At the r2SCAN+rVV10 level, C$_{2}$H$_{4}$LiNaO$_{5}$ (space group P$\bar{1}$) shows a unit-cell volume of 520.5 Å³ and a number of formula units Z of 4. At the r²SCAN level, MgHg$_{3}$Te$_{4}$ (space group P$\bar{4}$3m) shows a unit-cell volume of 280.4 Å³, a number of formula units Z of 1 and a volume per atom of 35.05 Å³. At the PBE level, RbBiSe2 (space group R-3m) shows a unit-cell volume (hexagonal axes, 12 atoms) of 396.7 Å³. According to PBEsol, Y$_{2}$Sc$_{2}$AlPN$_{4}$ (space group Imm2) has a unit-cell volume of 284.8 Å³, a number of atoms in the cell of 20 and a volume per atom of 14.24 Å³. According to PBEsol, CuGePSe (space group R3m) has a unit-cell volume (hexagonal axes, 12 atoms) of 240.7 Å³ and a volume per atom of 20.06 Å³. According to r2SCAN+rVV10, Sr$_{3}$Co$_{2}$Te$_{2}$O$_{12}$ (space group P1) has a unit-cell volume (Z = 1) of 236.5 Å³. According to PET-OMAD-S (machine-learned potential), HfTa$_{2}$Nb$_{2}$C$_{5}$ (space group Cm) has a unit-cell volume of 223.9 Å³ and a number of atoms in the cell of 20. At the r²SCAN level, NaCl-type plutonium monophosphide shows a unit-cell volume (Z = 4) of 185.3 Å³. According to r²SCAN, TaV$_{2}$C$_{2}$ (space group R$\bar{3}$m) has a unit-cell volume (hexagonal axes) of 329.1 Å³ and a number of formula units Z of 6. At the r²SCAN level, AgAsSe$_{2}$ (space group Pbam) shows a unit-cell volume (16 atoms) of 381.3 Å³. At the r²SCAN level, InRh$_{3}$O$_{6}$ (space group Cmmm) shows a unit-cell volume of 225.6 Å³, a number of formula units Z of 2 and a volume per atom of 11.28 Å³. At the PBEsol level, Ag$_{2}$SbGaSe$_{4}$ (space group Ama2) (remark: doubtful: it relaxed to a cell whose proportions differ from the given one's by over 8%) shows a unit-cell volume of 861.9 Å³ and a number of atoms in the cell of 32.